Crystal & Space group & System & Method & Calculated band gap [eV] \\
\hline
tetragonal SrPbZn2Cl8 & No. 82 & - & PBEsol & 4.20 \\
Ru2CuAl6 & Immm & on the lattice of Ag2CuAl6 & HSE06 & 0.00 \\